Calculated properties

[r²SCAN+rVV10] AsS3 in P321, No. 150: unit-cell volume = 230.2 Å³, number of atoms in the cell = 8
[HSE] Ca2IrZn6 in P-3m1, No. 164: unit-cell volume (Z = 1) = 166.0 Å³, volume per atom = 18.45 Å³
[mBEEF] MgZrPdAg in F-43m, No. 216: unit-cell volume = 286.8 Å³, number of atoms in the cell = 16
[rev-vdW-DF2] GeMoCSn in R3m, No. 160: unit-cell volume (hexagonal axes, Z = 3) = 218.1 Å³
[r²SCAN+rVV10] CsTmSiS4 in P2_12_12_1, No. 19: unit-cell volume = 725.2 Å³, number of formula units Z = 4
[r²SCAN] NiNb2O6 in C2/m, No. 12: unit-cell volume = 217.2 Å³, number of atoms in the cell = 18
[PET-OMat-S (machine-learned potential)] ScInAlN3 in P3m1, No. 156: unit-cell volume = 65.96 Å³, number of formula units Z = 1
[PET-OMat-S (machine-learned potential)] TiBiO3 in Pm-3m, No. 221: unit-cell volume = 62.33 Å³, number of atoms in the cell = 5